Simulation summary

According to DFT (LDA), cubic LiHfPtIn (F-43m) has a cell volume V (Z = 4) of 257.0 Å³. At the DFT-PBEsol level, monoclinic ZrHfSiO6 (P2) shows a cell volume V of 186.1 Å³, a number of atoms in the cell of 9 and a volume per atom of 20.68 Å³. At the HSE06+D3 level, SO2 (Aea2) shows a cell volume V (Z = 4) of 217.6 Å³. At the r2SCAN+U level, cubic La2CoAlO6 (Fm-3m) shows a cell volume V of 434.4 Å³, a number of formula units Z of 4 and a volume per atom of 10.86 Å³. According to DFT (r2SCAN), orthorhombic YPdGe (Imm2) has a cell volume V of 234.2 Å³ and a number of formula units Z of 4. At the MACE-MPA-0 (machine-learned potential) level, tetragonal LiLa2AgO2Te2 (P-4m2) shows a cell volume V (Z = 1) of 176.1 Å³. According to DFT (r2SCAN), rhombohedral CdTi4(AsO4)6 (R-3) has a cell volume V (hexagonal axes, Z = 3) of 1449 Å³ and a volume per atom of 13.80 Å³. According to GFN1-xTB (tight binding), InGa3N4 (P-4m2) has a cell volume V of 110.8 Å³ and a number of formula units Z of 1. At the hybrid DFT (HSE06) level, Mg3CdZnS3Se2 (Cm) shows a cell volume V (20 atoms) of 479.9 Å³ and a volume per atom of 23.99 Å³. At the DFT (r2SCAN) level, SnGe2O6 (P42/mnm) shows a cell volume V of 183.4 Å³ and a number of formula units Z of 2. According to DFT (LDA), monoclinic Li2BaSiSTeSe2 (Cm) has a cell volume V of 389.8 Å³ and a number of formula units Z of 2. According to PET-OMAD-S (machine-learned potential), RbSiH2 (C2) has a cell volume V (Z = 4) of 373.4 Å³ and a volume per atom of 23.34 Å³.